Simulation summary

## YCu4Al2 [I4/mmm], Au substituting for Cu, 1 in 16
HSE06 hybrid DFT results
density of electronic states g(E) within roughly 0.4 eV on either side of the Fermi level: 0.304 states/eV per atom

## monoclinic lanthanum gold sulfide (LaAuS2) [C2/m, monoclinic]
r2SCAN+rVV10 results
energy above the ground-state hull: 141 meV/atom
atomisation energy per atom: 5.05 eV atom⁻¹
ρ_calc: 6.05 g/cc
formation energy with SOC: -1.486 eV atom⁻¹

## triclinic SnVO(PO4) [P-1, triclinic]
r2SCAN+U results
electric field gradient Vzz at P: 0.51 ×10²¹ V/m²
EFG asymmetry (P): 0.67

## trigonal Sn3Sb2Se6 [P-31m, trigonal]
sX-LDA results
calculated Eg: 0.00 eV

## amorphous Cu90Hf10
r2SCAN meta-GGA results
remark: a learned potential made the glass; some cells are partly ordered
density d: 9.81 g/cc

## beta-molybdenum digermanide [I4/mmm, tetragonal]
r2SCAN meta-GGA results
thermal expansion coefficient along the a axis at 300 K: 8.2 ppm/K
b-axis CTE at 300 K: 8.2 ppm/K
coefficient of thermal expansion (CTE) in the c direction at 300 K: 11.8 ppm/K

## monoclinic Ga3Al2N4Sb [Cm, monoclinic]
r2SCAN meta-GGA results
average volume per atom: 13.4 Å³ per atom

## tetragonal barium platinum antimonide (BaPt6Sb4) [I-42m, tetragonal]
r2SCAN meta-GGA results
Sb 5p orbital occupancy per atom: 3.4
DOS-weighted average of E − EF over occupied Sb 5p states: -4.13 eV